Simulation summary

B6 Ce1 Cr2 (space group Immm, orthorhombic) by a learned potential, quasi-harmonic to first order, at constant pressure, on a structure that the potential relaxed and DFT didn't → Cp at room temperature (MLIP) 144.9 J/(mol K)
SiN (silicon mononitride) (space group Cmc21, orthorhombic) by r2SCAN, harmonic → high-to-low edge ratio of the lowest-lying vibrational band gap at the r2SCAN level (1 if no gap opens) 1.22, vibrational zero-point energy at the r²SCAN level 105.9 meV per atom, S_vib(298 K, r2SCAN) 21.0 J/(mol K)
In1 Pd4 Tb3 (space group Im-3m, cubic) by a learned potential, quasi-harmonic to first order, at constant pressure, on a structure that the potential relaxed and DFT didn't → Cp at room temperature (MLIP) 203.2 J/(mol K)
ordered AlSb0.5As0.5 (space group P-4m2, tetragonal) by PET-OMAD-S (machine-learned potential) → αV/3 (300 K) 3.452 10⁻⁶/K, thermodynamic Grüneisen parameter γth at room temperature 0.414, heat capacity at constant pressure (300 K) 45.06 J/(mol K), 298.15 K entropy 61.20 J/(mol K)
Rh1 Y3 (space group Pnma, orthorhombic) by a learned potential, quasi-harmonic to first order, at constant pressure, on a structure that the potential relaxed and DFT didn't → Cp at room temperature (MLIP) 98.4 J/(mol K)
layered LiVO2 (space group R-3m, rhombohedral) by harmonic phonons (r2SCAN+U, with PBEsol+U's Born charges) → harmonic lattice specific heat at T = 298 K at the r²SCAN+U level 75.6 J/(mol K)
Cs2 F1 H1 (space group P4/mmm, tetragonal) by LDA → αV/3 (300 K) 29.07 10⁻⁶/K, thermodynamic Grüneisen parameter γth at room temperature 1.365, heat capacity at constant pressure (300 K) 88.32 J/(mol K), 298.15 K entropy 160.32 J/(mol K)
Al2SiCN2 (space group R3m) by PBEsol, quasi-harmonic to first order, at constant pressure, with the electrons' part, if any → Cp at room temperature (PBEsol) 89.4 J/(mol K)
Au2 Tm1 (space group I4/mmm, tetragonal) by PBEsol, harmonic, at constant volume → vibrational heat capacity at 298 K from PBEsol harmonic phonon calculations 73.5 J/(mol K)
C6 I1 Rb2 (space group P-3m1, trigonal) by PET-MAD, harmonic (on a structure that the potential relaxed and DFT didn't) → upper edge divided by lower edge of the lowest-frequency gap in the phonon spectrum computed with a machine-learning force field (1 without a gap) 1, ZPE (MLIP) 95.3 meV per atom, vibrational entropy at 298 K by a learned potential 209.7 J/(mol K), MLIP harmonic CV(298 K) 139.5 J/(mol K)
As4 Cu3 Nd4 Sb4 (space group P-42m, tetragonal) by PBEsol, quasi-harmonic to first order, at constant pressure, with the electrons' part, if any → Cp at room temperature (PBEsol) 372 J/(mol K)
Al1 Zn3 (space group I4/mmm, tetragonal) by r2SCAN+rVV10, harmonic, at constant volume → harmonic heat capacity at 298 K by r2SCAN 95.2 J/(mol K)